Simulation summary

At the r2SCAN+U, at the ground state's structure level, Al3 Hf2 Na1 O12 Y2 in I41/acd, No. 142 shows a Ce(III) 5d level depth below EC (est.) of 0.87 eV.